Computed values

vdW-DF3-opt2 gives chalcopyrite CdSnAs$_2$ a volume of the conventional unit cell of 458.1 Å³, a number of atoms in the cell of 16 and a volume per atom of 28.63 Å³. r2SCAN meta-GGA predicts that Ag2Zn2SiO5 in C2 has a volume of the conventional unit cell (Z = 2) of 250.2 Å³. r2SCAN meta-GGA gives the lithium lutetium iron oxide Li$_2$Lu$_2$FeO$_5$ in P2$_1$/m, No. 11 a volume of the conventional unit cell (Z = 2) of 222.6 Å³. r²SCAN+U gives ZnNiSnO(PO4)2 in Pnma a volume of the conventional unit cell (Z = 4) of 688.2 Å³ and a volume per atom of 12.29 Å³.